First-principles data

tetragonal C₂₈H₃₂ClCuN₈S₄ (I4̄) by r2SCAN+rVV10 -> m_e* 10.00 m₀
cubic SnZrBa₂O₆ (Fm3̄m), substitutional bismuth impurity at the tin site, on 1 of 4 sublattice sites by r2SCAN -> lattice constant a 8.398 Å, ⟨d_NN⟩ (dopant site, 6-fold coordination) 2.170 Å, relative change in volume per atom 2.407 %
monoclinic LaCN₂Cl (P2₁/m), chlorine-site vacancy by r2SCAN with HSE06 band edges -> free-to-bound emission linewidth at 300 K (hole capture in charge state 0) 0.48 eV
rhombohedral AmLiSe₂ (R3̄m) by r2SCAN -> ρλ product along the least favorable axis 49.1 ×10⁻¹⁶ Ω m², current spin polarisation P 100 %
rock-salt NdSe (Fm3̄m) by r2SCAN+rVV10 -> second-order elastic constant C11 209 GPa, second-order elastic constant C12 19.3 GPa, second-order elastic constant C44 13.3 GPa
Pd(111) on baddeleyite-structured ZrO₂(001) by r2SCAN+rVV10 (remark: this method failed a lab check: a work of adhesion's change between two substrates) -> work of separation 1.46 J/m^2, work of adhesion W_ad (at most 2γ_metal) 1.46 J/m^2, wetting angle θ 103 deg
hexagonal In₃La₁₀Sb₃ (P6̄2m), neutral native antimony interstitial, relative to the pure elements, supercell of 32 atoms by PET-OMat-S (machine-learned potential) -> E_f -2.0 eV
monoclinic Ba₂GeAs₂ (P2₁/c), electron transport by HSE06 + spin-orbit coupling -> S (300 K, doping 1e+18 cm⁻³) -552 μV/K, S (300 K, doping 1e+19 cm⁻³) -354 μV/K, S (300 K, doping 1e+20 cm⁻³) -164 μV/K, S (300 K, doping 1e+21 cm⁻³) -29 μV/K
orthorhombic Ni₅Y₂Si₃ (Ibam) by r2SCAN -> orbital-resolved DOS at E_F for Y 4d (eV⁻¹ per Y atom) 0.56, orbital-resolved DOS at E_F for Ni 3d (eV⁻¹ per Ni atom) 0.55, orbital-resolved DOS at E_F for Si 3p (eV⁻¹ per Si atom) 0.37
tetragonal ordered Ba₀.₂₅Sr₀.₇₅NbO₃ (P4/mmm) by r2SCAN -> formation energy from the elements -3.1 eV/atom
ScB (P-6m2) by r2SCAN -> average volume per atom 14 A^3/atom
tetragonal MnNbSi (P4/nmm) by r2SCAN -> intensity reflection coefficient at 450 nm 49 %, intensity reflection coefficient at 550 nm 54 %, intensity reflection coefficient at 633 nm 54 %, intensity reflection coefficient at 650 nm 54 %
Pd6AlSe2 (I4mm) by r2SCAN -> absorption cross section per unit volume of a small sphere in water from 400 to 700 nm 19 μm²/μm³, absorption cross section per unit volume of a small sphere in water from 700 to 1350 nm 3.5 μm²/μm³
hexagonal Pb₄GaZnCo₆ (P6/mmm) by LDA (remark: doubtful: it includes the strain energy of another functional's geometry) -> formation energy from the elements 0.3 eV/atom
tetragonal Sn₄ZnPd₃Sr₂ (P4̄m2) by r2SCAN -> plasma frequency 4.93 eV, rms Fermi velocity ⟨v_F²⟩^(1/2) 7.21 ×10⁵ m/s, ρ_0 × λ 15.0 ×10⁻¹⁶ Ω m², minimum plasma frequency 3.66 eV, largest principal plasma frequency 5.46 eV, resistivity × MFP along the best axis 12.2 ×10⁻¹⁶ Ω m²
tetragonal ordered Hf₀.₅Ti₂.₅Ru₂ (P4/mmm) by r2SCAN -> bulk elastic modulus 186 GPa